DFT results

SrCuO2(O2) (space group P-1), (001) surface, ending in O over O and SrO by r²SCAN → tensile surface stress τ averaged over in-plane directions 0.4 N/m
MnRhCu2 (space group P4/mmm, tetragonal) by r²SCAN → net magnetic moment μ 0.00 Bohr magnetons per atom
UTeF (space group P-6m2, hexagonal) by r²SCAN → net magnetic moment μ 1.00 Bohr magnetons per atom
CaPbGeBr6 (space group P-31c, trigonal) by r²SCAN+rVV10 → hull distance 30 meV atom⁻¹, E_coh per atom 3.31 eV/atom, ρ 4.54 g/cm^3, formation energy per atom including spin-orbit coupling -1.241 eV/atom
PdBi2/InAs(001) contact by r²SCAN → interface energy 0.61 J m⁻²
non-crystalline SiBNH (atomic ratio Si:B:N:H = 23:29:25:23, density 1.845 g/cm³) by r²SCAN+rVV10 (remark: a learned potential made the glass) → harmonic vibrational heat capacity per unit mass at 100 K 0.282 J/(g K), harmonic vibrational heat capacity per unit mass at 150 K 0.462 J/(g K), harmonic vibrational heat capacity per unit mass at 200 K 0.630 J/(g K), harmonic vibrational heat capacity per unit mass at 250 K 0.780 J/(g K), harmonic vibrational heat capacity per unit mass at 300 K 0.911 J/(g K), harmonic vibrational heat capacity per unit mass at 400 K 1.12 J/(g K)
Co-struvite (NH4CoPO4·6H2O) by a test of r²SCAN+U+rVV10's magnetic order (no splitting calculated) (remark: not an altermagnet) → average altermagnetic splitting ⟨ΔE⟩ from HSE06 0.000 eV
MgV2O5 (space group Cmcm, orthorhombic), +1.2% uniaxial deformation along [001] by PBEsol+DMFT → long-time d-shell moment in the paramagnet (maximum over sites) 1.020 μ_B, maximum equal-time d-shell moment 1.593 μ_B